First-principles data

Crystal, Theory, ΔE_vac on adding the sheet [eV]
monolayer GaS on Zn(10-10), r2SCAN+rVV10, -0.0863